First-principles data

| formula | symmetry | case | method | result | experiment |
|---|---|---|---|---|---|
| InSbS | Cm | nanosheet, 1-layer | HSE06+D3 | cleavage energy 0.51 J m⁻² | - |
| LaY2NpO8 | P2/m | - | DFT (r2SCAN) | distance to the convex hull 64 meV atom⁻¹; cohesive energy 6.70 eV per atom; density 7.14 g/cm3; energy of formation including the spin-orbit interaction -3.454 eV per atom | - |
| AuH | P6₃mc | - | optB88-vdW | density of states within about 0.2 eV of the Fermi energy 0.073 states/eV per atom | - |
| KVO₃ | Pbcm | - | revPBE+D3 | formation energy per atom -2.27 eV per atom | formation enthalpy = -1170 kJ/mol, or -2.425 eV/atom (orthorhombic) |